Simulation summary

Q: What does HSE06 give for CdGaSbTe (R3m, no. 160) (carriers: electrons)?
A: The smallest principal electron effective mass (HSE06) is 0.03 mₑ, the m<sub>e</sub>* (HSE06, heaviest direction) is 0.07 mₑ, the assured DOS mass m<sub>d</sub>* for electrons from HSE06 is 0.04 mₑ, the HSE06 conduction-band complexity factor is 0.9, the assured n-type complexity factor calculated with the HSE06 hybrid functional is 0.9 and the minimum vertical separation between the two lowest conduction bands near the CBM (HSE06) is 1.34 eV.